{"compound": "PdMgSm2O6", "space_group": "P2_1/c", "method": "G0W0@r2SCAN, before the exciton", "remark": "4f levels left out", "theoretical G0W0 band gap without excitonic effects [eV]": 3.60}
{"compound": "gamma-Ta2Ba4O9", "space_group": "P6_3/m", "method": "G0W0@r2SCAN, before the exciton", "theoretical G0W0 band gap without excitonic effects [eV]": 6.09}
{"compound": "SrSiO3", "space_group": "P-1", "method": "G0W0@r2SCAN, before the exciton", "theoretical G0W0 band gap without excitonic effects [eV]": 7.56}